According to r²SCAN+rVV10, C14H26CoO6 (P-1) has a Θ_CW of -0.69 K.
According to r²SCAN, quasi-harmonic to first order, MgHgSi2As4 (I-4) has an α_V/3 at 300 K (r2SCAN) of 6.0 ×10⁻⁶ K⁻¹, an average linear thermal expansion coefficient from 300 to 1000 K calculated with r2SCAN of 6.7 ×10⁻⁶ K⁻¹, a thermodynamic Gruneisen parameter γ_th at T = 300 K from the r2SCAN meta-GGA of 0.75, a (∂P/∂T)_V at 300 K (r2SCAN) of 1.18 MPa/K, a r2SCAN lattice thermal expansion coefficient (1/a)(da/dT) at 300 K of 8.9 ×10⁻⁶ K⁻¹ and an axial thermal expansivity along b at T = 300 K from r²SCAN of 8.9 ×10⁻⁶ K⁻¹.